{"compound": "tetragonal PtPd3Ni4", "space_group": "I4/mmm, no. 139", "system": "-3% biaxial strain in the (001) plane", "method": "PBEsol+SOC", "net magnetic moment μ [Bohr magnetons per atom]": 0.48}
{"compound": "trigonal Sc2TiGa", "space_group": "P-3m1, no. 164", "method": "r²SCAN", "remark": "the magnetic order is undecided", "net magnetic moment μ [Bohr magnetons per atom]": 0.24}
{"compound": "orthorhombic NbRu4Co3", "space_group": "Cmm2, no. 35", "system": "at 1.5 GPa", "method": "r²SCAN", "net magnetic moment μ [Bohr magnetons per atom]": 0.47}
{"compound": "trigonal AcZnPuO6", "space_group": "P312, no. 149", "method": "r²SCAN", "net magnetic moment μ [Bohr magnetons per atom]": 0.11}